Formula; Symmetry; Method; Result
rhombohedral Mn₃PdF₈; R3̄, No. 148; hybrid DFT (HSE06); "calculated minimum direct band gap 2.91 eV; mass per unit volume 4.78 g/cm3"
AlTe; R-3m; hybrid DFT (HSE06); "calculated minimum direct band gap 2.24 eV; calculated Eg (with SOC) 1.49 eV; calculated lowest direct energy gap with spin–orbit effects 2.17 eV"